{"formula": "TiMo3", "sg": "Fm-3m, No. 225", "xc": "r²SCAN-L", "cell volume [Å³]": 251.6, "number of formula units Z": 4}
{"formula": "Pb3SnS2Se2", "sg": "Cmmm", "xc": "r2SCAN", "cell volume [Å³]": 441.2, "number of atoms in the cell": 16, "volume per atom [Å³]": 27.57}
{"formula": "Cu3BiTe4", "sg": "P-43m, No. 215", "xc": "r2SCAN", "cell volume [Å³]": 229.5, "number of atoms in the cell": 8, "volume per atom [Å³]": 28.68}
{"formula": "Li2CuAs", "sg": "P63/mmc, No. 194", "xc": "r2SCAN", "cell volume (Z = 2) [Å³]": 118.3}
{"formula": "lutetium fluoride (LuF3)", "sg": "Pm-3m, No. 221", "xc": "r2SCAN", "cell volume (4 atoms) [Å³]": 77.60, "volume per atom [Å³]": 19.40}
{"formula": "MnP-type palladium monogermanide", "sg": "Pnma, No. 62", "xc": "SevenNet-l3i5 (machine-learned potential)", "cell volume (8 atoms) [Å³]": 133.7, "volume per atom [Å³]": 16.72}
{"formula": "RuSb7Te16F48", "sg": "P1", "xc": "r²SCAN+rVV10", "cell volume (Z = 1) [Å³]": 1325}
{"formula": "In2PBi", "sg": "I-42d, No. 122", "xc": "PBEsol", "cell volume (Z = 4) [Å³]": 494.7}